First-principles data

Compound & Symmetry & Functional & Result \\
\hline
rhombohedral Bi & - & GGA-PBE & cell volume (hexagonal axes) 220.9 Å³; number of atoms in the cell 6 \\
PtLa2Ge3 & No. 44 & HSE & volume of the conventional unit cell 276.5 Å³; number of atoms in the cell 12 \\
HfSnS4 & P2/m & optB88-vdW & unit-cell volume 137.6 Å³; number of formula units Z 1; volume per atom 22.94 Å³ \\
monoclinic AlNbO4 & C2/m & HSE & unit-cell volume (24 atoms) 280.1 Å³ \\
Cu2CdSnS2Se2 & C2 & DFT-LDA & unit cell volume (16 atoms) 347.5 Å³; volume per atom 21.72 Å³ \\
Ti3Sr3O8 & No. 51 & r²SCAN & conventional cell volume (28 atoms) 361.8 Å³; volume per atom 12.92 Å³ \\
Ag3BiI6 & C2 & r²SCAN+rVV10 & cell volume V (20 atoms) 712.6 Å³ \\
ZnSnS2 & No. 187 & rev-vdW-DF2 & unit cell volume 223.3 Å³; number of formula units Z 2 \\
AlIn2Cu3O6 & No. 12 & PBE+U+D3(BJ) & unit cell volume (24 atoms) 305.2 Å³ \\
Ta2BaO6 & No. 12 & PET-OMAD-S (machine-learned potential) & unit-cell volume (18 atoms) 280.2 Å³; volume per atom 15.57 Å³ \\
WCo & Pmma & mBEEF & conventional cell volume (Z = 2) 49.95 Å³ \\
Hg3SnS4 & No. 215 & HSE & unit-cell volume 222.5 Å³; number of formula units Z 1 \\
Bi5Sc10Sb3Te2 & No. 38 & PET-OMat-S (machine-learned potential) & volume of the conventional unit cell 1062 Å³; number of atoms in the cell 40 \\
BaCoP2O8 & No. 12 & r²SCAN+U & unit cell volume 304.8 Å³; number of formula units Z 2 \\
fluorite-type CoSi2 & Fm-3m & AM05 & cell volume V 149.1 Å³; number of atoms in the cell 12 \\
AlCo4U & No. 216 & GGA-PBEsol & unit cell volume 302.6 Å³; number of atoms in the cell 24 \\
VC & P-6m2 & PET-MAD-S 1.6 (machine-learned potential) & unit cell volume (Z = 1) 18.10 Å³; volume per atom 9.049 Å³ \\
zinc-blende Si0.5Ge0.5 & - & PET-OMat-S (machine-learned potential) & cell volume (8 atoms) 175.6 Å³ \\
ThOSe & No. 129 & LAK & unit-cell volume 119.7 Å³; number of atoms in the cell 6 \\
GaSc2N3 & No. 71 & GGA-PBEsol & unit cell volume 127.6 Å³; number of formula units Z 2 \\
stoiberite (V2Cu5O10) & - & r²SCAN+U & volume of the conventional unit cell (Z = 4) 788.8 Å³ \\
AlGa3In2Sb6 & No. 8 & GGA-PBEsol & cell volume 735.5 Å³; number of formula units Z 2 \\
Ta2SiC & No. 194 & r²SCAN & volume of the unit cell 109.8 Å³; number of atoms in the cell 8; volume per atom 13.72 Å³ \\
Zn2CaSb2 & No. 164 & r²SCAN & unit cell volume 127.5 Å³; number of atoms in the cell 5 \\